Computed values

Task: estimate the r²SCAN+rVV10 result for ordered Ta0.5Nb0.5NCl (Pmmn).
Answer: minimum plasma energy over polarizations 0.07 eV, integrated solar absorptance A_sol of an optically flat surface 58 %, −ε_1/ε_2 at 633 nm 0.00 and reflectivity at 633 nm 45 %

Task: estimate the GGA-PBEsol result for AlB2-type ZrB2 (wavelength: 633, thickness: 10).
Answer: minimum plasma energy over polarizations 4.26 eV, reflectivity at 633 nm 54 %, −ε_1/ε_2 at 633 nm 0.00, perceptual lightness L* 78, a* -2 and b* value 5

Task: estimate the r²SCAN+rVV10 result for InCaN (P4/nmm) (wavelength: 633, thickness: 10).
Answer: minimum plasma energy over polarizations 1.32 eV, reflectivity at 633 nm 42 %, −ε_1/ε_2 at 633 nm 0.00, perceptual lightness L* 67, a* -1 and b* value 8

Q: What does r²SCAN give for Ca2BrF2 (I4/mmm)?
A: The minimum plasma energy over polarizations is 0.00 eV, the integrated solar absorptance A_sol of an optically flat surface is 75 %, the −ε_1/ε_2 at 1550 nm is 0.71, the reflectivity at 1550 nm is 49 % and the polarization-dependent reflectance difference (1550 nm) is 56 points.

Task: estimate the GGA-PBEsol result for InCaSrN (Cmcm) (wavelength: 1064, thickness: 10).
Answer: minimum plasma energy over polarizations 0.64 eV, intermediate-to-maximum principal plasma frequency ratio 0.79, reflectivity at 1064 nm 51 %, −ε_1/ε_2 at 1064 nm 0.00, perceptual lightness L* 72 and a* -4

Task: estimate the r²SCAN result for NaHg (Cmmm).
Answer: minimum plasma energy over polarizations 5.75 eV, integrated solar absorptance A_sol of an optically flat surface 24 %, −ε_1/ε_2 at 800 nm 4.77, reflectivity at 800 nm 91 %, T_vis (daylight, 10 nm thick film) 73 % and polarization-dependent reflectance difference (800 nm) 9 points

Q: What does GGA-PBEsol give for PtMgGe (F-43m) (wavelength: 633, thickness: 10)?
A: The minimum plasma energy over polarizations is 7.09 eV, the reflectivity at 633 nm is 81 %, the −ε_1/ε_2 at 633 nm is 2.36, the perceptual lightness L* is 86, the a* is -2 and the b* value is 45.

Q: What does r²SCAN+rVV10 give for Cu2Ca2Br (P6_3/mmc) (wavelength: 633, thickness: 10)?
A: The minimum plasma energy over polarizations is 0.81 eV, the reflectivity at 633 nm is 56 %, the −ε_1/ε_2 at 633 nm is 0.00, the perceptual lightness L* is 73, the a* is 5 and the b* value is 17.

Task: estimate the r²SCAN result for In2PtLi (Fm-3m).
Answer: minimum plasma energy over polarizations 7.24 eV, integrated solar absorptance A_sol of an optically flat surface 35 %, −ε_1/ε_2 at 633 nm 0.00 and reflectivity at 633 nm 38 %

Task: estimate the r²SCAN result for K4B3N3 (P321).
Answer: minimum plasma energy over polarizations 1.24 eV, integrated solar absorptance A_sol of an optically flat surface 18 %, −ε_1/ε_2 at 532 nm 4.13, reflectivity at 532 nm 80 %, T_vis (daylight, 10 nm thick film) 95 % and polarization-dependent reflectance difference (532 nm) 8 points

Task: estimate the r²SCAN result for PdCaP (P6_3/mmc) (wavelength: 620, thickness: 10).
Answer: minimum plasma energy over polarizations 1.54 eV, spectral width of the transparent region above the lowest plasmon frequency 0.00 eV, reflectivity at 620 nm 46 %, −ε_1/ε_2 at 620 nm 0.00, perceptual lightness L* 75 and a* -6

Task: estimate the r²SCAN result for Cs2Mg4In2P3 (I4/mmm) (wavelength: 633, thickness: 10).
Answer: minimum plasma energy over polarizations 0.42 eV, spectral width of the transparent region above the lowest plasmon frequency 0.87 eV, reflectivity at 633 nm 54 %, −ε_1/ε_2 at 633 nm 0.00, perceptual lightness L* 63 and a* 22

Q: What does r²SCAN+rVV10 give for HfLiSe2 (R-3m)?
A: The minimum plasma energy over polarizations is 1.72 eV, the integrated solar absorptance A_sol of an optically flat surface is 59 %, the −ε_1/ε_2 at 633 nm is 0.00, the reflectivity at 633 nm is 11 % and the VLT of a 10 nm film is 82 %.

Q: What does r²SCAN give for CdLa2H2 (I4/mmm) (wavelength: 633, thickness: 10)?
A: The minimum plasma energy over polarizations is 2.07 eV, the spectral width of the transparent region above the lowest plasmon frequency is 0.00 eV, the reflectivity at 633 nm is 55 %, the −ε_1/ε_2 at 633 nm is 0.05, the perceptual lightness L* is 80 and the a* is -8.

Q: What does r²SCAN give for Ta3KS6 (P-62m)?
A: The minimum plasma energy over polarizations is 0.20 eV, the integrated solar absorptance A_sol of an optically flat surface is 73 %, the −ε_1/ε_2 at 633 nm is 0.00, the reflectivity at 633 nm is 21 % and the T_vis (daylight, 10 nm thick film) is 79 %.

Task: estimate the r²SCAN result for CoTaP (Pnma) (wavelength: 633, thickness: 10).
Answer: minimum plasma energy over polarizations 2.63 eV, intermediate-to-maximum principal plasma frequency ratio 0.98, reflectivity at 633 nm 54 %, −ε_1/ε_2 at 633 nm 0.00, perceptual lightness L* 77 and a* 2

Task: estimate the GGA-PBEsol result for InCaSe2 (P4/nmm) (wavelength: 633, thickness: 10).
Answer: minimum plasma energy over polarizations 0.72 eV, spectral width of the transparent region above the lowest plasmon frequency 0.14 eV, reflectivity at 633 nm 21 %, −ε_1/ε_2 at 633 nm 0.00, perceptual lightness L* 61 and a* -5

Q: What does r²SCAN+rVV10 give for 2H-TaS2?
A: The minimum plasma energy over polarizations is 1.18 eV, the integrated solar absorptance A_sol of an optically flat surface is 71 %, the −ε_1/ε_2 at 633 nm is 0.00 and the reflectivity at 633 nm is 25 %.

Task: estimate the r²SCAN result for Rb4Te (R-3m).
Answer: minimum plasma energy over polarizations 1.38 eV, integrated solar absorptance A_sol of an optically flat surface 63 %, −ε_1/ε_2 at 633 nm 0.00, reflectivity at 633 nm 10 %, polarization-dependent reflectance difference (633 nm) 22 points and intermediate-to-maximum principal plasma frequency ratio 1

Q: What does GGA-PBEsol give for LiCuSn (P63/mmc) (wavelength: 250, thickness: 10)?
A: The minimum plasma energy over polarizations is 5.79 eV, the intermediate-to-maximum principal plasma frequency ratio is 0.76, the reflectivity at 250 nm is 55 %, the −ε_1/ε_2 at 250 nm is 0.75, the perceptual lightness L* is 87 and the a* is 1.

Task: estimate the GGA-PBE result for AlGaLi (Cmcm) (wavelength: 250, thickness: 10).
Answer: minimum plasma energy over polarizations 7.08 eV, reflectivity at 250 nm 84 %, −ε_1/ε_2 at 250 nm 3.59, perceptual lightness L* 89, a* -2 and b* value -5

Task: estimate the GGA-PBEsol result for Sr2IrSiC6 (P-6m2) (wavelength: 633, thickness: 10).
Answer: minimum plasma energy over polarizations 1.04 eV, intermediate-to-maximum principal plasma frequency ratio 1, reflectivity at 633 nm 64 %, −ε_1/ε_2 at 633 nm 1.15, perceptual lightness L* 73 and a* 13

Task: estimate the r²SCAN result for Na3SbF2 (P-3m1) (wavelength: 633, thickness: 10).
Answer: minimum plasma energy over polarizations 0.00 eV, spectral width of the transparent region above the lowest plasmon frequency 0.00 eV, reflectivity at 633 nm 19 %, −ε_1/ε_2 at 633 nm 0.00, perceptual lightness L* 72 and a* -16

Q: What does r²SCAN give for PdAsS (Pmn2_1) (wavelength: 517, thickness: 200)?
A: The minimum plasma energy over polarizations is 3.67 eV, the reflectivity at 517 nm is 47 %, the −ε_1/ε_2 at 517 nm is 0.00, the perceptual lightness L* is 72, the a* is -3 and the b* value is -4.